Computed values

Compound & Space group & Functional & Remark & CBM effective mass [m₀] \\
\hline
TaNb3Sn2O12 & P1 & DFT (r2SCAN) & doubtful & 1.76 \\